Q: What does DFT-LDA give for aluminum niobate (P2/c) (remark: doubtful: it includes the strain energy of another functional's geometry)?
A: The energy per atom referenced to the C2/m structure is -3.09 meV per atom.